Simulation summary

vdW-DF2 run on Zr3Nb2WN6 (space group P3m1) finished: conventional cell volume (Z = 1) = 144.5 Å³